Simulation summary

Crystal  Space group  Case  Theory  Remark  Result
ordered WTe0.5S1.5  P-6m2, #187  -  r2SCAN+rVV10 shifted to the HSE06 gap  -  calculated optical absorption onset relative to Eg 0.85 eV; direct-transition absorption onset at α = 10 × 10⁴ cm⁻¹ 1.73 eV; α_dir(589 nm) 18 per μm; η_max of an ideal 0.5 μm thick solar cell (direct transitions only) 1.6 %
Tb2Au2In  P4/mbm  -  r²SCAN  metallic, and in good metals electrons carry most of the heat  Wiedemann–Franz estimate of κe at T = 300 K 14 W/(m·K); Pugh's ductility index (B/G) 2.70; speed of longitudinal sound waves 3.39 km/s; transverse sound velocity 1.69 km/s; average elastic wave velocity vm 1.90 km/s; TD 197 K; glass limit of κ_lat 0.46 W/(m·K)
BiP  C2/m, #12  -  r2SCAN+rVV10  -  mean Bader charge on bismuth atoms 0.25 e; mean Bader charge on phosphorus atoms -0.25 e
Au2Ag3Br8  P-1, #2  -  r2SCAN+rVV10  -  atomic volume 26.7 Å³ per atom
GaCoRhMn  F-43m, #216  (110) slab, d_slab = 4.1 Å  GGA-PBEsol  -  work function Φ 4.72 eV
GaAu2AlBa  I-4m2, #119  -  HSE12  -  density of states within about 0.2 eV of the Fermi energy 0.416 states/eV per atom
Sc2Hf2Ir3  R-3m  -  r²SCAN  metallic, and in good metals electrons carry most of the heat  Pugh's ductility index (B/G) 2.20; speed of longitudinal sound waves 4.49 km/s; transverse sound velocity 2.39 km/s; average elastic wave velocity vm 2.67 km/s; TD 298 K; glass limit of κ_lat 0.72 W/(m·K)
C7H10B2O5  P-1, #2  -  r2SCAN+rVV10  -  a-axis hole mass mh,a 1.1 m_0; mh* (11° from c) 19 m_0
RhCaAs  P-62m, #189  -  r²SCAN  -  reflectance at 450 nm 38 %; reflectance at 550 nm 40 %; reflectance at 633 nm 48 %; reflectance at 650 nm 50 %
TiCs2F6  Fm-3m, #225  p-type transport  HSE06 with spin–orbit coupling  The holes are so heavy that they may hop rather than move in bands, which the calculation assumes  S (300 K, doping 1e+18 cm⁻³) 868 uV/K; S (300 K, doping 1e+19 cm⁻³) 670 uV/K; S (300 K, doping 1e+20 cm⁻³) 471 uV/K; S (300 K, doping 1e+21 cm⁻³) 272 uV/K
Al3InBSb5  R3m, #160  -  PET-OMat-S (machine-learned potential)  -  softest optical mode frequency at q = 0 (negative if unstable) 27.52 cm-1
GaRu3Sc4  R-3m, #166  -  r²SCAN  -  bulk elastic modulus 135 GPa
ordered ScGa0.25Al0.75  R-3m, #166  -  r²SCAN  -  reflectance at 450 nm 55 %; reflectance at 550 nm 60 %; reflectance at 633 nm 61 %; reflectance at 650 nm 61 %
Si3O4N2H2  C2/c, #15  -  r2SCAN+rVV10  -  heat of formation -2.03 eV/atom
SnCa3Se4  P4/mmm, #123  -  AMSET without the carriers' screening of phonons (r2SCAN's bands fitted to HSE06's, with spin-orbit coupling)  -  p-type carrier mobility at 600 K computed with AMSET 61 cm²/(V s); maximum p-type power factor at 600 K from AMSET 7.6 μW/(cm K²); thermoelectric power from AMSET for 10¹⁹ holes/cm³ at 600 K 256 uV/K; figure of merit zT at 600 K and optimal hole doping, using an assumed value of κl 0.38; second-best-axis μp at 600 K computed with AMSET 92 cm²/(V s); hole POP scattering rate at 600 K (undoped crystal) 215.2 per ps
ordered Mg0.5Zn0.5Se  R3m, #160  Zn-on-Mg antisite defect, at the chemical potential limit most favorable to the defect  r2SCAN+rVV10 with HSE06 band edges  -  ΔHf (EF = E_VBM + Eg/2) -0.06 eV
SnPtNi2  P4/mmm, #123  119Sn Mössbauer parameters  r²SCAN  -  tin isomer shift referenced to SnO2 or CaSnO3 1.38 mm/s; Sn Mössbauer ΔEQ -0.05 mm/s; Sn-site Vzz 0.59 ×10²¹ V/m²; tin electric field gradient (EFG) asymmetry parameter 0.00
Na2TlLaCl6  R3  -  r2SCAN+rVV10  -  atomic volume 28.6 Å³ per atom
Ba2OSe  P4/nmm  holes  r2SCAN with spin–orbit coupling  -  S (600 K, doping 1e+18 cm⁻³) 736 uV/K; S (600 K, doping 1e+19 cm⁻³) 537 uV/K; S (600 K, doping 1e+20 cm⁻³) 341 uV/K; S (600 K, doping 1e+21 cm⁻³) 157 uV/K
rhodium (001) on magnesium silicon nitride (010) (β-NaFeO2 type)  -  -  r2SCAN+rVV10  this method failed its lab check  interfacial cleavage energy 2.61 J m-2; effective work of adhesion min(W_sep, 2γ_metal) 2.61 J m-2; Young's contact angle 99 degrees
La8AsTe4S3  R-3m  -  r2SCAN+rVV10  -  stiffness coefficient c11 116 GPa; stiffness coefficient c12 36.4 GPa; stiffness coefficient c13 53.6 GPa; stiffness coefficient c33 103 GPa; stiffness coefficient c44 56.2 GPa; stiffness coefficient c14 -25.1 GPa
CaSnO2H2Br2  P3m1, #156  -  r²SCAN  -  energy above the ground-state hull 68 meV/atom; atomisation energy per atom 3.85 eV/atom; ρ 4.00 g/cm^3; heat of formation with spin-orbit effects included -1.552 eV/atom
ZnRbCsH4  Cmcm, #63  -  PET-OMat-S (machine-learned potential)  -  softest optical mode frequency at q = 0 (negative if unstable) -468.1 cm-1
ordered Hg0.25Zn0.75S0.25Se0.75  P3m1, #156  -  GGA-PBEsol  -  bulk elastic modulus 62 GPa
Nb4Ta5  I4/mmm, #139  -3% strain applied along the [001] axis  PET-MAD-S 1.6 (machine-learned potential)  -  strain energy Es 3.401 meV/atom; axial stress under uniaxial loading (tensile positive) -2.027 GPa
InAgOS  P21/c, #14  -  MACE-MPA-0 (machine-learned potential)  doubtful  bulk elastic modulus 47 GPa
bridgmanite (MgSiO3)  -  substitutional Mn impurity at the Mg site  r2SCAN with HSE06 band edges  -  zero-phonon line for electron capture in charge state +1 5.17 eV; reorganization energy for electron capture by the q = +1 defect 1.68 eV; ⟨ħω⟩ (e⁻ capture, initial q = +1) 77 meV; lower bound on the HR factor for electron capture at charge +1 21.9; configuration-coordinate crossing-point barrier for electron capture by the +1 charge state 1.81 eV; vertical emission energy for radiative electron capture by the +1 state 3.49 eV
SnIn2Tl2Cl6  C2/m, #12  -  HSE  -  calculated band gap 2.61 eV
RhLi2O2F  P-3m1, #164  -  SevenNet-0 (machine-learned potential)  -  softest optical mode frequency at q = 0 (negative if unstable) 76.65 cm-1
SrY2Pt9  R-3m  -  r²SCAN  -  perceptual lightness L* 82; CIELAB a* 0.00; b* 5; CIELAB chroma C* 5
Cu2Al2TeSe3  C2  Al on Cu's site, in the growth that favours it most  r2SCAN with HSE06 band edges  further charges may be stable  ΔHf (EF = E_VBM + Eg/2) 1.77 eV
MnIr2Ni6  P-1  -  GGA-PBEsol  not the ground state  calculated band gap 0.00 eV